Calculated properties

[r²SCAN] RbKCl₂F₈ in I4̄, #82: m* of holes parallel to the (001) plane = 9.1 m_0, hole mass parallel to the c-axis = 4.0 m_0
[r2SCAN+U] FeMoO₄Cl in P4/nmm, #129: m* of holes parallel to the (001) plane = 5.4 m_0, hole mass parallel to the c-axis = 7.3 m_0
[r2SCAN+rVV10] K₅USe₅ in C2/m, #12: mh* (∥ b) = 6.3 m_0, effective mass of holes in a direction inclined at 22° to [101] = 29 m_0, effective mass of holes in a direction inclined at 8° to [101̄] = 42 m_0
[r2SCAN+rVV10] FrHgPuSe₃ in Cmcm, #63: hole mass parallel to the c-axis = 0.54 m_0, m*h,a = 2.2 m_0, mh* (∥ b) = 11 m_0
[r2SCAN+U] Ca2Fe2O5 in Fmmm: mh* (∥ b) = 0.49 m_0, m*h,a = 0.53 m_0
[r2SCAN+U+rVV10] NiH2I2 in C2/m: m*h,a = 0.38 m_0, mh* (∥ b) = 1.1 m_0
[r2SCAN+U] Li2Ni3TeO8 in C2/m: m*h,a = 1.4 m_0, mh* (∥ b) = 3.4 m_0
[r²SCAN] CsTe₂O₆ in R3̄m, #166: m* of holes parallel to the (001) plane = 3.0 m_0, hole mass parallel to the c-axis = 0.29 m_0
[r²SCAN] K3NiO2 in P42/mnm: m* of holes parallel to the (001) plane = 26 m_0
[r²SCAN] K2Li2P2O7 in C2/c: hole eff. mass (6° from a) = 4.3 m_0, mh* (∥ b) = 5.1 m_0, hole effective mass at 6° from the normal to the ab plane = 16 m_0
[r2SCAN+rVV10] Ba₆As₂PN in P2₁/c, #14: mh* (∥ b) = 0.81 m_0, hole eff. mass (4° from a) = 1.1 m_0, hole effective mass at 4° from the normal to the ab plane = 3.8 m_0
[r²SCAN] Na₃Ce₂SmS₆ in C2/m, #12: m*h,a = 32 m_0, mh* (∥ b) = 32 m_0